Simulation summary

We ran GW (G0W0@r2SCAN) on trigonal La$_{2}$O$_{2}$Se in #164 and found that its quasiparticle renormalization factor Z at the VBM is 0.79 and its quasiparticle weight at the conduction band minimum is 0.81.

We ran GW (G0W0@HSE06) on BaYCuFeO5 in P4mm and found that its quasiparticle renormalization factor Z at the VBM is 0.77 and its quasiparticle weight at the conduction band minimum is 0.75.

We ran GW (G0W0@r2SCAN) on tetragonal YCuOSe in #129 and found that its quasiparticle renormalization factor Z at the VBM is 0.74 and its quasiparticle weight at the conduction band minimum is 0.81.

When tetragonal MgInRhO$_{4}$ in #91 is calculated with GW (G0W0@r2SCAN), the quasiparticle renormalization factor Z at the VBM is 0.73 and the quasiparticle weight at the conduction band minimum is 0.80.

When orthorhombic TlCuThSe$_{3}$ in #63 is calculated with GW (G0W0@r2SCAN), the quasiparticle renormalization factor Z at the VBM is 0.74 and the quasiparticle weight at the conduction band minimum is 0.78.

When Mg2TiO4 in P4122 is calculated with GW (G0W0@r2SCAN), the quasiparticle renormalization factor Z at the VBM is 0.76 and the quasiparticle weight at the conduction band minimum is 0.75.

When monoclinic Ag$_{3}$GeF$_{7}$ in #8 is calculated with GW (G0W0@r2SCAN), the quasiparticle renormalization factor Z at the VBM is 0.75 and the quasiparticle weight at the conduction band minimum is 0.83.

When enargite Cu$_{3}$AsS$_{4}$ is calculated with GW (G0W0@HSE06), the quasiparticle renormalization factor Z at the VBM is 0.74 and the quasiparticle weight at the conduction band minimum is 0.77.

When orthorhombic Sr$_{3}$Cu$_{2}$O$_{5}$ in #71 is calculated with GW (G0W0@r2SCAN), the quasiparticle renormalization factor Z at the VBM is 0.67 and the quasiparticle weight at the conduction band minimum is 0.66.